r2SCAN meta-GGA predicts that Zr2PtGa2 (space group C2/m) has a volume per atom of 18.3 Å^3/atom.
r2SCAN meta-GGA predicts that Ca2Zr3O8 (space group C2/m) has a volume per atom of 14.3 Å^3/atom.
r2SCAN meta-GGA predicts that ZrPtCu4 (space group F-43m) has a volume per atom of 13.4 Å^3/atom.
r2SCAN meta-GGA predicts that SrCu2SeS (space group Cmcm) has a volume per atom of 19.4 Å^3/atom.
DFT (PBEsol) predicts that Sn2SiGe5C2 (space group Cm) (+1% biaxial strain in the (001) plane) has a volume per atom of 19.7 Å^3/atom.
MACE-MPA-0 (machine-learned potential) gives Hf2ZrTiO8 (space group P-42m) a volume per atom of 11.0 Å^3/atom.
BEEF-vdW predicts that Nb3MoRu2 (space group Cmmm) has a volume per atom of 16.3 Å^3/atom.
r2SCAN+rVV10 gives InIBr2 (space group P-1) a volume per atom of 34.2 Å^3/atom.
r2SCAN+rVV10 gives ErY3Cu4Ge4 (space group Pm) a volume per atom of 18.6 Å^3/atom.
r2SCAN meta-GGA gives Sc5Fe4Ga (space group P4/mmm) a volume per atom of 17.4 Å^3/atom.
DFT (PBEsol) gives Ta3Tl (space group P4/mmm) a volume per atom of 18.6 Å^3/atom.
r2SCAN meta-GGA predicts that NiAs-type BeTe (space group P63/mmc) has a volume per atom of 19.4 Å^3/atom.
HSE06 hybrid DFT predicts that Ti2MoAlN2 (space group Imm2) (P = 12 GPa) has a volume per atom of 11.3 Å^3/atom.
PET-OMat-S (machine-learned potential) gives ScHf2B6 (space group P6/mmm) a volume per atom of 10.0 Å^3/atom.
r2SCAN meta-GGA gives InNiSn (space group F-43m) a volume per atom of 19.6 Å^3/atom.
DFT (PBEsol) predicts that Ni3Cu2Zn3 (space group Immm) (+3% biaxial strain in the (001) plane) has a volume per atom of 12.0 Å^3/atom.